| compound | space group | functional | result |
|---|---|---|---|
| KTlS₂ | I4/mcm | r²SCAN | cell volume 422.6 Å³; number of formula units Z 4; volume per atom 26.41 Å³ |
| alpha-Ti₃Au | - | EAM (force field) | cell volume V (Z = 1) 72.30 Å³ |
| Al₂AsSb | C222 | optB88-vdW | conventional cell volume (24 atoms) 638.2 Å³ |
| BaSrFe2O6 | P4/mmm | r²SCAN | unit cell volume 117.3 Å³; number of atoms in the cell 10 |
| Co₃Cu₈ | C2/m | GGA-PBEsol | volume of the unit cell 243.3 Å³; number of atoms in the cell 22 |
| VNiB₃ | Cmcm | r²SCAN | unit cell volume 156.6 Å³; number of atoms in the cell 20; volume per atom 7.830 Å³ |
| iron orthotantalate | P4̄2₁m | r2SCAN+U | volume of the conventional unit cell (12 atoms) 133.6 Å³ |
| szomolnokite (FeSO4·H2O) | C2/c | PBE0 | volume of the unit cell (36 atoms) 375.1 Å³ |
| Mg5Zn3SSe7 | R3m | GGA-PBEsol | conventional cell volume (hexagonal axes, 48 atoms) 1163 Å³ |
| EuPd2Si2 | I4/mmm | r²SCAN | unit cell volume 177.9 Å³; number of formula units Z 2; volume per atom 17.79 Å³ |
| Sc₂YAlN₄ | P4mm | MACE-MPA-0 (machine-learned potential) | cell volume (Z = 1) 95.25 Å³ |
| Li₂Pt₃Be | P3̄m1 | r²SCAN | volume of the unit cell (Z = 1) 79.62 Å³ |
| EuYbPCl | R3m | r²SCAN | cell volume V (hexagonal axes) 302.5 Å³; number of formula units Z 3 |
| CsBa₂Ir | Cmcm | optB86b-vdW | cell volume V (Z = 4) 765.1 Å³ |
| NdPdCd₂ | Cmcm | r²SCAN | unit-cell volume 359.8 Å³; number of atoms in the cell 16; volume per atom 22.49 Å³ |
| PtBe2 | Fddd | r²SCAN | unit cell volume (Z = 8) 249.6 Å³ |
| SnGe₂Si₇ | P1 | r²SCAN | unit cell volume (10 atoms) 218.8 Å³; volume per atom 21.88 Å³ |
| TaIrRhIn | I-4m2 | MACE-MPA-0 (machine-learned potential) | unit-cell volume (Z = 2) 130.2 Å³; volume per atom 16.28 Å³ |
| Mo3Ni2Si10 | I4/mmm | GGA-PBE | volume of the unit cell (Z = 2) 439.9 Å³ |
| Cu2Sb-type MnAlGe | P4/nmm | GGA-PBEsol | cell volume (6 atoms) 86.28 Å³ |
| tritin tetranitride | P31c | PET-MAD-S 1.6 (machine-learned potential) | volume of the unit cell (28 atoms) 475.6 Å³ |
| La₂Pt₂Sb | P4/mbm | r²SCAN | volume of the unit cell (10 atoms) 247.8 Å³; volume per atom 24.78 Å³ |
| AlGaP₂ | P4̄m2 | GGA-PBEsol | cell volume V (4 atoms) 81.16 Å³ |
| Li₃Pb₂Cl₇ | C2/m | r2SCAN+rVV10 | unit cell volume 511.9 Å³; number of formula units Z 2; volume per atom 21.33 Å³ |
| SrAuAl6 | P4/mmm | PBEsol+SOC | conventional cell volume 160.9 Å³; number of formula units Z 1 |
| PtPdCo2Si4 | Pm | GGA-PBE | cell volume 107.6 Å³; number of formula units Z 1 |
| LaCo₂SiN | Cmcm | MACE-MPA-0 (machine-learned potential) | cell volume V 273.2 Å³; number of atoms in the cell 20; volume per atom 13.66 Å³ |
| Cd₅HgZn₂S₈ | P3m1 | r²SCAN | cell volume V 383.7 Å³; number of formula units Z 1 |
| Ag₅AlS₄ | P2₁2₁2₁ | r2SCAN+rVV10 | unit cell volume 795.2 Å³; number of formula units Z 4; volume per atom 19.88 Å³ |
| cubic dititanium carbide | - | LDA | volume of the unit cell 607.8 Å³; number of atoms in the cell 48 |
| BaIn | Cmcm | PET-OMat-S (machine-learned potential) | unit cell volume (16 atoms) 604.9 Å³ |
| dinickel germanide | P6₃/mmc | GGA-PBE | cell volume 71.70 Å³; number of atoms in the cell 6; volume per atom 11.95 Å³ |